* amorphous Al₁₇.₅P₁₀.₇B₇.₅O₆₄.₃: r²SCAN+rVV10 (remark: a learned potential made the glass) harmonic lattice specific heat CV at 500 K 1.01 J/g·K, harmonic lattice specific heat CV at 600 K 1.08 J/g·K
* amorphous Ga₂₀.₈Zn₁₃W₅.₅O₆₀.₇: r²SCAN+rVV10 (remark: a learned potential made the glass) harmonic lattice specific heat CV at 500 K 0.517 J/g·K, harmonic lattice specific heat CV at 600 K 0.535 J/g·K
* amorphous Ga₁₇.₇Si₉.₅W₆.₈O₆₆: r²SCAN+rVV10 (remark: a learned potential made the glass; the cells have voids) harmonic lattice specific heat CV at 500 K 0.553 J/g·K, harmonic lattice specific heat CV at 600 K 0.579 J/g·K
* amorphous Sn68Ga14Al9In9 oxide: r²SCAN+rVV10 (remark: a learned potential made the glass) harmonic lattice specific heat CV at 100 K 0.161 J/g·K, harmonic lattice specific heat CV at 150 K 0.244 J/g·K, harmonic lattice specific heat CV at 200 K 0.310 J/g·K, harmonic lattice specific heat CV at 250 K 0.360 J/g·K, harmonic lattice specific heat CV at 300 K 0.398 J/g·K, harmonic lattice specific heat CV at 400 K 0.446 J/g·K
* amorphous Si₂₉.₁Zn₆.₄O₆₄.₅: r²SCAN+rVV10 (remark: a learned potential made the glass) harmonic lattice specific heat CV at 100 K 0.263 J/g·K, harmonic lattice specific heat CV at 150 K 0.397 J/g·K, harmonic lattice specific heat CV at 200 K 0.509 J/g·K, harmonic lattice specific heat CV at 250 K 0.601 J/g·K, harmonic lattice specific heat CV at 300 K 0.679 J/g·K, harmonic lattice specific heat CV at 400 K 0.796 J/g·K